Calculations on Cs<sub>2</sub>Al<sub>2</sub>O(AsO<sub>4</sub>)<sub>2</sub> (P-1) (at 300 kelvin) with DFT (r2SCAN) yield a κ<sub>L</sub> at 100 nm grain size of 1.1 W/(m·K) and a C<sub>V</sub>/V of 1.69 MJ/(m³ K).
With DFT (r2SCAN), we obtain for La8RhAg2 (C2/m) a principal EFG component V<sub>zz</sub> at the Rh site of 17.7 ×10²¹ V/m², an asymmetry parameter of the electric field gradient at Rh of 0.65, a principal EFG component V<sub>zz</sub> at the Ag site of 5.18 ×10²¹ V/m² and an asymmetry parameter of the electric field gradient at Ag of 0.14.
With r2SCAN+U+rVV10, we obtain for KCuNpCl<sub>6</sub> (P-31c) a Np-site μ<sub>spin</sub> magnitude (incl. SOC) of 2.73 μB and a total spin magnetic moment with spin-orbit coupling of 2.87 μB per formula unit.
Calculations on Ta<sub>2</sub>Nb (P4/nmm) with hybrid DFT (HSE06) yield a frequency of the lowest Γ-point optical mode (negative values denote imaginary frequencies) of 52.26 cm-1.
Calculations on Zr<sub>3</sub>NiIrCuAl<sub>3</sub> (P-6) with DFT (r2SCAN) yield a bare intraband plasma frequency ħω_p of 3.02 eV, a smallest eigenvalue of the unscreened plasma frequency tensor of 0.95 eV, a lowest-energy plasmon of 16.86 eV, a plasmonic FOM (−Re ε/Im ε) at 633 nm of 0.06, an absorptance averaged over the solar spectrum in the opaque limit of 41 % and a visible light transmittance of a 10 nm film of 19 %.
Calculations on Ca<sub>2</sub>NiAs<sub>2</sub> (Cmc2<sub>1</sub>) with DFT (r2SCAN) yield a density of states at the Fermi level of 0.46 per eV per atom.
With DFT (r2SCAN), we obtain for Pt<sub>11</sub>Al<sub>5</sub> (P2/m) a theoretical band gap E<sub>g</sub> of 0.00 eV.
With SevenNet-l3i5 (machine-learned potential), we obtain for ZrAuHg<sub>4</sub> (P6/mmm) a mean atomic volume of 21.6 Å³ per atom.
With DFT (r2SCAN), we obtain for Ti<sub>2</sub>TaNb<sub>3</sub> (P-1) a mean atomic volume of 17.7 Å³ per atom.
Calculations on Am<sub>2</sub>TiO<sub>3</sub> (Immm) with r2SCAN+U yield a mean atomic volume of 14.8 Å³ per atom.
Calculations on Cu<sub>2</sub>SnSeS<sub>2</sub> (Cmc2<sub>1</sub>) with HSE06 with spin–orbit coupling yield a smallest principal electron effective mass of 0.11 m_0, a maximum electron effective mass m*<sub>e</sub>,max over all directions of 0.15 m_0, an electron DOS mass m<sub>de</sub> of 0.12 m_0, an effective density of states in the conduction band at 300 K of 1e+18 cm^-3, a m<sub>h</sub>* of 0.74 m_0 and a minimum hole effective mass over all directions of 0.38 m_0.
With DFT (PBEsol), we obtain for Cr<sub>6</sub>AlGe (Pm-3) (at the lattice parameters of Mo<sub>6</sub>AlGe) a mean density of states in a window of roughly ±0.2 eV centred on E<sub>F</sub> of 1.017 states/eV per atom.